First-principles data

According to r2SCAN+U, EuVF₆ (R3̄, no. 148) has a net spin moment of 1.00 μB/atom.